Computed values

According to r2SCAN, C on Si's site next to Hf on Si's site in alpha-quartz SiO2 (P3221) (remark: C_Si–Hf_Si(-2) can rearrange into a lower defect; C_Si–Hf_Si(-2) has rearranged away from the named sites; the host may rearrange around C_Si–Hf_Si(-2); C_Si–Hf_Si can rearrange into a lower defect) has a metastable ε(−/2−) − E_v of 5.78 eV.